{"compound": "CuAgAl2S4", "space_group": "I-4, No. 82", "method": "HSE03", "remark": "doubtful: it includes the strain energy of another functional's geometry", "energy of mixing from CuAlS2 and AgAlS2 in the I-42d structure [meV/atom]": 12.90}